Simulation summary

Zn3Pb3STe5 (space group P3m1, no. 156) was studied in DFT-r2SCAN, where its calculated smallest direct gap equals 1.500 eV.